Simulation summary

Rh₂Ba₆As (C2/m) by r²SCAN+rVV10 → volume 37 Å^3/atom
GeSiC₃ (Imm2) by GGA-PBEsol → volume 10 Å^3/atom
V₂Rh₃O₁₀ (P2₁/c) by r²SCAN+rVV10 → volume 10 Å^3/atom
IrTiGeSi (P4mm) by SG4 → volume 14 Å^3/atom
PdSi4P4 (P1) by r²SCAN → volume 18 Å^3/atom
NiP2TeO8 (P-1) by r²SCAN+U → volume 13 Å^3/atom
CuAl2-type iron digermanide by SCAN+rVV10 → volume 14 Å^3/atom
LiRa2IO6 (Fm-3m) by r²SCAN → volume 15 Å^3/atom
PbBiTe3 (R-3) by r²SCAN+rVV10 → volume 36 Å^3/atom
monoclinic Cu2SiS3 (Cc) by GGA-PBEsol → volume 17 Å^3/atom
Cu₅Sc₆Si (Cmmm) by r²SCAN → volume 17 Å^3/atom
In₂Zn₂Ag (C2/c) by r²SCAN → volume 20 Å^3/atom
ZnB₂GeO₆ (R3̄) by r²SCAN → volume 9 Å^3/atom
Sr2Ni2Cu2SiGe (P3m1), 1 + 1 superlattice by GGA-PBEsol → volume 19 Å^3/atom
niobium monotelluride (NbTe) (P6₃/mmc), -1% biaxial strain in the (11-20) plane by r²SCAN → volume 23 Å^3/atom
BaRb₄Ge₃O₉ (C2) by r²SCAN → volume 18 Å^3/atom